1. rhombohedral MgSrNF (No. 160): GGA-PBEsol (remark: doubtful: two programs disagree under PBEsol) unit-cell volume (hexagonal axes, 12 atoms) 211.5 Å³